DFT results

When antifluorite Na2S (Fm-3m) is calculated with PBE, the unit-cell volume (Z = 4) is 282.1 Å³ and the volume per atom is 23.51 Å³.
When NiFeVHf (P4mm) is calculated with r2SCAN, the unit-cell volume is 54.00 Å³ and the number of atoms in the cell is 4.
We ran r2SCAN+rVV10 on RbKAg2Se2 (P4mm) and found that its unit-cell volume is 159.2 Å³, its number of formula units Z is 1 and its volume per atom is 26.53 Å³.
When MgH₄O₂Cl₂ (C2/m) is calculated with PBEsol, the unit-cell volume (18 atoms) is 227.0 Å³.
When cubic perovskite rubidium cadmium trifluoride is calculated with PBEsol+D3(BJ), the unit-cell volume is 83.65 Å³ and the number of formula units Z is 1.
When C15 NbCr2 (Fd-3m) is calculated with PBEsol, the unit-cell volume is 324.9 Å³, the number of formula units Z is 8 and the volume per atom is 13.54 Å³.
When dimorphite (As4S3) (Pnma) is calculated with r2SCAN+D3(BJ), the unit-cell volume is 737.9 Å³, the number of formula units Z is 4 and the volume per atom is 26.35 Å³.
We ran PBE on dicobalt silicide (Fm3̄m) and found that its unit-cell volume (12 atoms) is 146.5 Å³ and its volume per atom is 12.21 Å³.
When PtRh₈ (I4/mmm) is calculated with r2SCAN, the unit-cell volume (18 atoms) is 250.0 Å³.
When Ge₅C₂F₂ (P3̄m1) is calculated with r2SCAN+rVV10, the unit-cell volume (54 atoms) is 968.2 Å³.
We ran r2SCAN on rock-salt tantalum monocarbide and found that its unit-cell volume is 89.24 Å³ and its number of formula units Z is 4.
We ran r2SCAN on Ir₂NiCr₃Zr₆ (Cmmm) and found that its unit-cell volume is 417.9 Å³, its number of atoms in the cell is 24 and its volume per atom is 17.41 Å³.
We ran PBEsol on PtCs₄O₄ (C2/m) and found that its unit-cell volume (18 atoms) is 423.6 Å³ and its volume per atom is 23.53 Å³.
When Cd₃MgS₄ (P2₁/m) is calculated with PBEsol, the unit-cell volume is 307.2 Å³, the number of formula units Z is 2 and the volume per atom is 19.20 Å³.
When Mg₂SrP₂ (I4/mmm) is calculated with HSE06, the unit-cell volume (10 atoms) is 225.7 Å³.
When NaCl-type potassium hydride is calculated with PBEsol, the unit-cell volume (8 atoms) is 175.7 Å³ and the volume per atom is 21.96 Å³.
We ran r2SCAN on Ga₂Zn₃Se₆ (R3) and found that its unit-cell volume (hexagonal axes, 33 atoms) is 790.5 Å³.
When Ag8In3 (C2/m) is calculated with MACE-MPA-0 (machine-learned potential), the unit-cell volume is 420.3 Å³ and the number of formula units Z is 2.
We ran PBEsol on Sn₄CdS₅ (I4/mmm) and found that its unit-cell volume is 461.5 Å³, its number of formula units Z is 2 and its volume per atom is 23.07 Å³.
When HfK₂Cl₂I₄ (C2/m) is calculated with SevenNet-0 (machine-learned potential), the unit-cell volume is 715.8 Å³, the number of atoms in the cell is 18 and the volume per atom is 39.77 Å³.
When Ba2DySbO6 (Fm-3m) is calculated with r2SCAN, the unit-cell volume is 602.6 Å³ and the number of atoms in the cell is 40.
We ran r2SCAN on Sc4SbSe2 (Cmcm) and found that its unit-cell volume (28 atoms) is 623.3 Å³.
We ran r2SCAN on Co3CuAl4Si2 (P-3m1) and found that its unit-cell volume (20 atoms) is 258.2 Å³.
We ran PET-OMat-S (machine-learned potential) on Cd₅S₄Se (I4/mmm) and found that its unit-cell volume is 429.0 Å³ and its number of formula units Z is 2.